{"compound": "monoclinic WNbTa₄", "space_group": "C2/m", "method": "PBEsol+DMFT", "electronic heat capacity coefficient γ [mJ/(mol K²)]": 16.380}
{"compound": "MnFe2Ni", "space_group": "I4/mmm", "system": "-1% biaxial strain in the (001) plane", "method": "PBEsol+DMFT", "electronic heat capacity coefficient γ [mJ/(mol K²)]": 56.60}